lithium metatantalate (space group P-1), treated as non-magnetic by r2SCANh => computed direct gap Eg^dir 4.71 eV, density 7.10 g/cm3 [measured: LiTaO3 (3m, R3c): density 7.45 g/cm³ (single crystal); LiTaO3 (R3c): smallest direct gap 4.9 eV (298 K)]